Task: estimate the r2SCAN with HSE06 band edges result for Cd vacancy in Cd3ZnS4 (P-43m) (in the growth that favours it most) (remark: further charges may be stable).
Answer: formation energy at the VBM for charge state +4 1.04 eV, formation energy at the VBM for charge state +3 1.05 eV, formation energy at the VBM for charge state +2 1.02 eV, formation energy at the VBM for charge state 0 2.37 eV, formation energy at the VBM for charge state -1 3.28 eV and formation energy at the VBM for charge state -2 4.52 eV

Task: estimate the r²SCAN result for NaLi2Zr3Se4S2 (130) (Fddd).
Answer: WF 3.4 eV

Q: What does r²SCAN give for Zr2CuIn (P4/mmm)?
A: The N_4d(EF) of Zr in states/(eV·Zr atom) is 0.94, the N_3d(EF) of Cu in states/(eV·Cu atom) is 0.11, the N_5s(EF) of In in states/(eV·In atom) is 0.008 and the N_5p(EF) of In in states/(eV·In atom) is 0.13.

Q: What does r2SCAN+rVV10 give for RaCd2Sb2 (P-3m1)?
A: The computed Eg is 0.2 eV.

Task: estimate the EAM (force field) result for AgAl4 (R-3m).
Answer: cell volume per atom 17 Å3/atom

Q: What does r2SCAN+D3(BJ) give for a sheet of Sc2PTe2 (R-3m) (1 layer)?
A: The average DOS within approximately ±0.2 eV of the Fermi level is 0.459 states/eV per atom.

Task: estimate the HSE06 result for NaTl2VBr6 (R-3).
Answer: computed Eg 2.4 eV

Task: estimate the r²SCAN result for Pu3Ir4P4 (Immm).
Answer: enthalpy of formation -1.1 eV/atom

Task: estimate the r²SCAN result for AuIrS2 (P63/mmc).
Answer: compression modulus 130 GPa

Task: estimate the r2SCAN+rVV10 result for C14H18N4O4S2 (P-1).
Answer: principal component of the electric field gradient at the sulfur site -20.0 ×10²¹ V/m², asymmetry parameter of the electric field gradient at S 0.41, abs(CQ) for S 33.6 MHz and highest-frequency S NQR line 17.2 MHz

Q: What does r2SCAN with HSE06 band edges give for an Al atom occupying a Mg lattice site in tetragonal Sr2MgWO6 (remark: further charges may be stable)?
A: The PL FWHM (300 K, hole capture, initial charge 0) is 0.66 eV.

Q: What does r2SCAN+rVV10 give for a film of cubic NbC(100) on rhombohedral GeSb2Te4(0001)?
A: The shortest interatomic distance across the interface is 3.11 angstrom.

Q: What does r²SCAN give for La4NiB14 (P4/mnc)?
A: The interband contribution to ε2 at 3 eV is 9.8 and the interband contribution to ε2 at 5 eV is 8.3.

Task: estimate the r²SCAN result for Zr3Ru4Sb (R-3m).
Answer: 450 nm reflectance 52 %, 550 nm reflectance 51 %, 633 nm reflectance 49 % and 650 nm reflectance 50 %

Task: estimate the r²SCAN result for MgZn2S3 (Cmc2_1).
Answer: crystallographic density Dx 3.37 g/cm3, decomposition energy (negative if stable) 17 meV atom⁻¹ and cohesive energy 3.45 eV/atom

Q: What does r²SCAN give for Sr2CuAu4Si3 (P-4m2)?
A: The 450 nm reflectance is 59 %, the 550 nm reflectance is 53 %, the 633 nm reflectance is 53 % and the 650 nm reflectance is 53 %.